DFT results

MnFe2Cl8 (C2/m); r2SCAN+U+rVV10; G 12 GPa; Young modulus 30 GPa
Y2Ag3Ga (Pmm2); r2SCAN; G 27.8 GPa; Young modulus 74.5 GPa; Poisson's ratio ν 0.34; crystal density 7.34 g cm⁻³; hydrostatic bulk modulus 72.3 GPa; Ranganathan–Ostoja-Starzewski anisotropy index 0.67
Ti3VC2 (Imma); r2SCAN; G 123 GPa; Young modulus 306 GPa; Poisson's ratio ν 0.24; crystal density 4.81 g cm⁻³; hydrostatic bulk modulus 199 GPa; Ranganathan–Ostoja-Starzewski anisotropy index 0.25
La2AuIn2 (C2/m); r2SCAN; G 26.1 GPa; Young modulus 68.5 GPa; Poisson's ratio ν 0.31; crystal density 8.17 g cm⁻³; hydrostatic bulk modulus 59.8 GPa; Ranganathan–Ostoja-Starzewski anisotropy index 0.24
YNi4Sn (Cmmm); r2SCAN; G 66.4 GPa; Young modulus 173 GPa; Poisson's ratio ν 0.30; crystal density 8.17 g cm⁻³; hydrostatic bulk modulus 147 GPa; Ranganathan–Ostoja-Starzewski anisotropy index 0.43
TlY2BiO7 (P-1); r2SCAN; G 67 GPa; Young modulus 174 GPa
MnNbO4 (C2/m); r2SCAN+U; G 50.4 GPa; Young modulus 135 GPa; Poisson's ratio ν 0.35; crystal density 4.56 g cm⁻³; hydrostatic bulk modulus 142 GPa; Ranganathan–Ostoja-Starzewski anisotropy index 0.68 [experiment: MnNbO4 (rutile, P42/mnm): density 5.02 g/cm³ (293 K, pycnometry)]
AgCuS (Pnma); r2SCAN; G 17.9 GPa; Young modulus 47.9 GPa; Poisson's ratio ν 0.33; crystal density 6.33 g cm⁻³; hydrostatic bulk modulus 41.2 GPa; Ranganathan–Ostoja-Starzewski anisotropy index 1.8 [experiment: AgCuS (stromeyerite, Cmcm): density 6.194 g/cm³ (X-ray density)]
Mn5ZnGa4 (P4/mmm); r2SCAN; G 57.9 GPa; Young modulus 144 GPa; Poisson's ratio ν 0.24; crystal density 7.30 g cm⁻³; hydrostatic bulk modulus 91.9 GPa; Ranganathan–Ostoja-Starzewski anisotropy index 1.0
GdMoC2 (Pnma); r2SCAN; G 103 GPa; Young modulus 264 GPa; Poisson's ratio ν 0.28; crystal density 8.68 g cm⁻³; hydrostatic bulk modulus 197 GPa; Ranganathan–Ostoja-Starzewski anisotropy index 0.38
BaBiCuSe3 (P21/m); r2SCAN+rVV10; G 24.7 GPa; Young modulus 62.7 GPa; Poisson's ratio ν 0.27; crystal density 6.46 g cm⁻³; hydrostatic bulk modulus 45.3 GPa; Ranganathan–Ostoja-Starzewski anisotropy index 0.66
PdAu7 (Fm-3m); r2SCAN; G 25.2 GPa; Young modulus 71.9 GPa; Poisson's ratio ν 0.42; crystal density 18 g cm⁻³; hydrostatic bulk modulus 158 GPa; Ranganathan–Ostoja-Starzewski anisotropy index 0.93